Simulation summary

Within DFT (r2SCAN), orthorhombic TiCu5Au6 (Immm) is found to have a ΔE_hull of 45 meV per atom, a cohesive energy of 3.84 eV atom⁻¹, a total density of states (TDOS) at EF of 0.40 per eV per atom, a γ_band of 11.3 mJ/(mol K²), a crystal density of 14.38 g/cc and a spin-orbit-corrected formation energy per atom of -0.134 eV atom⁻¹.
Experiment gives CeNi5Sn (P63/mmc) a density of 8.78 g/cm³ (directly measured density). CeNi5Sn (P63/mmc) was studied in DFT (r2SCAN), where its ΔE_hull equals 0.0 meV per atom, its cohesive energy equals 4.70 eV atom⁻¹, its total density of states (TDOS) at EF equals 0.73 per eV per atom, its γ_band equals 11.97 mJ/(mol K²), its crystal density equals 9.23 g/cc and its spin-orbit-corrected formation energy per atom equals -0.341 eV atom⁻¹.
Within DFT (r2SCAN), orthorhombic ScNi2In (Pmma) is found to have a ΔE_hull of 19 meV per atom, a cohesive energy of 4.38 eV atom⁻¹, a total density of states (TDOS) at EF of 0.76 per eV per atom, a γ_band of 7.16 mJ/(mol K²) and a crystal density of 7.13 g/cc.
Within DFT (r2SCAN), orthorhombic NbPtAu (Cmcm) is found to have a ΔE_hull of 15 meV per atom, a cohesive energy of 5.65 eV atom⁻¹, a total density of states (TDOS) at EF of 0.60 per eV per atom, a γ_band of 4.23 mJ/(mol K²), a crystal density of 16.29 g/cc and a spin-orbit-corrected formation energy per atom of -0.479 eV atom⁻¹.
Within DFT (r2SCAN), cubic MgGa3 (Pm-3m) is found to have a ΔE_hull of 78 meV per atom, a cohesive energy of 2.60 eV atom⁻¹, a total density of states (TDOS) at EF of 0.30 per eV per atom, a γ_band of 2.84 mJ/(mol K²) and a crystal density of 5.45 g/cc.
rhombohedral Sc2AsTe (R-3m) was studied in DFT (r2SCAN), where its ΔE_hull equals 38 meV per atom, its cohesive energy equals 4.81 eV atom⁻¹, its total density of states (TDOS) at EF equals 0.47 per eV per atom, its γ_band equals 4.44 mJ/(mol K²), its crystal density equals 5.29 g/cc and its spin-orbit-corrected formation energy per atom equals -1.505 eV atom⁻¹.
trigonal YZn2P2 (P-3m1) was studied in DFT (r2SCAN), where its ΔE_hull equals 105 meV per atom, its cohesive energy equals 3.56 eV atom⁻¹, its total density of states (TDOS) at EF equals 0.30 per eV per atom, its γ_band equals 3.55 mJ/(mol K²) and its crystal density equals 5.06 g/cc.
Within r²SCAN+rVV10, monoclinic Li2PaI8 (C2/m) is found to have a ΔE_hull of 89 meV per atom, a cohesive energy of 2.95 eV atom⁻¹, a total density of states (TDOS) at EF of 0.14 per eV per atom, a γ_band of 3.7 mJ/(mol K²), a crystal density of 4.55 g/cc and a spin-orbit-corrected formation energy per atom of -0.981 eV atom⁻¹.
orthorhombic Yb3Pd (Pnma) was studied in DFT (r2SCAN), where its ΔE_hull equals 0.0 meV per atom, its cohesive energy equals 3.06 eV atom⁻¹, its total density of states (TDOS) at EF equals 0.89 per eV per atom, its γ_band equals 8.36 mJ/(mol K²), its crystal density equals 9.27 g/cc and its spin-orbit-corrected formation energy per atom equals -0.528 eV atom⁻¹.
In experiments on NbB (Cmcm), the Sommerfeld coefficient is 1.55 mJ/(mol K²). In experiments on NbB (δ, orthorhombic, Cmcm), the density is 7.57 g/cm³ (theoretical density from lattice). orthorhombic NbB (Pnma) was studied in DFT (r2SCAN), where its ΔE_hull equals 5 meV per atom, its cohesive energy equals 7.16 eV atom⁻¹, its total density of states (TDOS) at EF equals 0.20 per eV per atom, its γ_band equals 0.96 mJ/(mol K²) and its crystal density equals 7.53 g/cc.
Within DFT (r2SCAN), hexagonal ordered Mn2In0.5Al0.5C (P-6m2) is found to have a ΔE_hull of 38 meV per atom, a cohesive energy of 4.38 eV atom⁻¹, a total density of states (TDOS) at EF of 0.40 per eV per atom, a γ_band of 3.80 mJ/(mol K²) and a crystal density of 6.61 g/cc.
Within DFT (r2SCAN), Ca2AuZn (Amm2) is found to have a ΔE_hull of 21 meV per atom, a cohesive energy of 2.83 eV atom⁻¹, a total density of states (TDOS) at EF of 0.63 per eV per atom, a γ_band of 5.92 mJ/(mol K²), a crystal density of 5.54 g/cc and a spin-orbit-corrected formation energy per atom of -0.578 eV atom⁻¹.
hexagonal Sc4GeN3 (P63/mmc) was studied in DFT (r2SCAN), where its ΔE_hull equals 31 meV per atom, its cohesive energy equals 6.12 eV atom⁻¹, its total density of states (TDOS) at EF equals 0.14 per eV per atom, its γ_band equals 2.72 mJ/(mol K²) and its crystal density equals 4.59 g/cc.
cubic Zr4Os2C (Fd-3m) was studied in DFT (r2SCAN), where its ΔE_hull equals 97 meV per atom, its cohesive energy equals 7.24 eV atom⁻¹, its total density of states (TDOS) at EF equals 0.58 per eV per atom, its γ_band equals 9.59 mJ/(mol K²), its crystal density equals 10.4 g/cc and its spin-orbit-corrected formation energy per atom equals -0.580 eV atom⁻¹.
orthorhombic CuCr2PuO8 (Cmmm) was studied in r²SCAN+U, where its ΔE_hull equals 147 meV per atom, its total density of states (TDOS) at EF equals 0.36 per eV per atom, its γ_band equals 10.2 mJ/(mol K²), its crystal density equals 6.87 g/cc and its DOS at the Fermi level (SOC included) equals 0.35 per eV per atom.
Within DFT (r2SCAN), monoclinic La6Mg2Ag (C2/m) is found to have a ΔE_hull of 74 meV per atom, a cohesive energy of 3.37 eV atom⁻¹, a total density of states (TDOS) at EF of 0.99 per eV per atom, a γ_band of 21.06 mJ/(mol K²) and a crystal density of 5.61 g/cc.